Calculated properties

When tetragonal Ca4LaAs3 (space group I4/mcm) is calculated with DFT-PBE, the volume of the conventional unit cell (Z = 4) is 893.4 Å³.

We ran PET-MAD-S 1.6+D3(BJ) (machine-learned potential) on NaSnN (space group P63mc) and found that its volume of the conventional unit cell is 102.2 Å³ and its number of formula units Z is 2.